| formula | symmetry | case | theory | isomer shift against CaSnO3 or SnO2 (Sn) [mm/s] | quadrupole splitting (Sn) [mm/s] | field gradient Vzz (Sn) [×10²¹ V/m²] | field gradient's asymmetry (Sn) |
|---|---|---|---|---|---|---|---|
| PbSnTeO6 | P-31c | 119Sn Mössbauer spectrum | r2SCAN meta-GGA | 0.17 | -0.51 | 6.21 | 0.00 |
| SrSnAs | P4/nmm | 119Sn Mössbauer parameters | r2SCAN+rVV10 | 2.38 | 1.50 | -18.1 | 0.00 |